DFT results

Within DFT-PBEsol, HfTi3Si4 (hafnium titanium silicide) [P21/m, monoclinic] is found to have a unit cell volume of 241.4 Å³, a number of formula units Z of 2 and a volume per atom of 15.09 Å³. C2H7N3S2 [P-1, triclinic] was studied in r2SCAN+rVV10, where its unit cell volume (Z = 2) equals 267.8 Å³. Within r2SCAN+rVV10, TiSn2Se3Te3 [P3m1, trigonal] is found to have a unit cell volume (Z = 1) of 251.3 Å³ and a volume per atom of 27.92 Å³. Within DFT-r2SCAN, Au2AgSb (gold silver antimonide) [P4/mmm, tetragonal] is found to have a unit cell volume of 86.91 Å³, a number of formula units Z of 1 and a volume per atom of 21.73 Å³. Within DFT-r2SCAN, RbCu3TeSe [P3m1] is found to have a unit cell volume (Z = 1) of 176.5 Å³. Be3Si3O6N2 [R3, rhombohedral] was studied in DFT-r2SCAN, where its unit cell volume (hexagonal axes) equals 1171 Å³ and its number of formula units Z equals 9. GaAgCuBO4 [I-4, tetragonal] was studied in DFT-r2SCAN, where its unit cell volume (Z = 2) equals 166.4 Å³. Within DFT-PBEsol, Hf2TaMoSi2 (hafnium tantalum molybdenum silicide) [Pmn21, orthorhombic] is found to have a unit cell volume of 200.0 Å³ and a number of atoms in the cell of 12. Within GFN1-xTB (tight binding), alpha-tin is found to have a unit cell volume (8 atoms) of 275.5 Å³. Within PET-MAD-S 1.6 (machine-learned potential), intermetallic Au3Ag [I4/mmm, tetragonal] is found to have a unit cell volume (8 atoms) of 141.8 Å³. Li7VAs4 (lithium vanadium arsenide) [C2/c, monoclinic] was studied in PET-MAD-S 1.6 (machine-learned potential), where its unit cell volume (Z = 4) equals 856.9 Å³ and its volume per atom equals 17.85 Å³. zinc tin arsenide [R3m, rhombohedral] was studied in PET-MAD-S 1.6 (machine-learned potential), where its unit cell volume (hexagonal axes, Z = 3) equals 304.1 Å³. Within DFT-PBE, Ho3CoSi2 (holmium cobalt silicide) [Pnma, orthorhombic] is found to have a unit cell volume (24 atoms) of 509.0 Å³. Within PET-MAD-S 1.6 (machine-learned potential), intermetallic Hf5Zr5Pt6 [Amm2, orthorhombic] is found to have a unit cell volume of 625.9 Å³ and a number of formula units Z of 2. Mg2MoO5 (magnesium molybdenum oxide) [Cmcm, orthorhombic] was studied in r2SCAN+D3(BJ)-ATM, where its unit cell volume (Z = 4) equals 375.9 Å³ and its volume per atom equals 11.75 Å³. Ti2N2F [I4/mmm, tetragonal] was studied in DFT-r2SCAN, where its unit cell volume (Z = 2) equals 105.1 Å³ and its volume per atom equals 10.51 Å³. Within vdW-DF-cx, KHg2Cl5 (potassium mercury chloride) [Immm, orthorhombic] (remark: doubtful: it relaxed to a cell whose proportions differ from the given one's by over 8%) is found to have a unit cell volume of 399.1 Å³ and a number of atoms in the cell of 16. TlCuS (thallium copper sulfide) [Pnma, orthorhombic] was studied in r2SCAN+rVV10, where its unit cell volume equals 250.6 Å³ and its number of atoms in the cell equals 12. dolomite (calcium magnesium carbonate) was studied in r2SCAN+rVV10, where its unit cell volume (hexagonal axes) equals 315.3 Å³ and its number of atoms in the cell equals 30. Within DFT-PBEsol, LaCuSb [P63/mmc] is found to have a unit cell volume of 143.0 Å³, a number of formula units Z of 2 and a volume per atom of 23.84 Å³. Pb4SeTe3 [Cmmm, orthorhombic] was studied in PET-MAD-S 1.6 (machine-learned potential), where its unit cell volume equals 540.7 Å³ and its number of formula units Z equals 2. intermetallic Ag2Zn8Ga [C2/m, monoclinic] was studied in DFT-r2SCAN, where its unit cell volume equals 333.6 Å³ and its number of formula units Z equals 2. intermetallic TaNbW2 [P2/m, monoclinic] was studied in DFT-r2SCAN, where its unit cell volume equals 67.04 Å³ and its number of atoms in the cell equals 4. alpha-copper(II) nitrate was studied in r2SCAN+U, where its unit cell volume equals 470.5 Å³, its number of atoms in the cell equals 36 and its volume per atom equals 13.07 Å³.